Computed values

- WC-type HfS (P-6m2): r²SCAN root-mean-square Fermi speed ⟨v_F²⟩^(1/2) 3.44 10⁵ m/s, ħω_p,a 0.93 eV, plasma frequency ωp along b 0.93 eV, plasma energy along the c direction 1.19 eV
- rhombohedral calcium bismuth oxide (CaBi3O6) (R-3): r²SCAN root-mean-square Fermi speed ⟨v_F²⟩^(1/2) 4.34 10⁵ m/s, ħω_p,a 1.05 eV, plasma frequency ωp along b 1.05 eV, plasma energy along the c direction 4.48 eV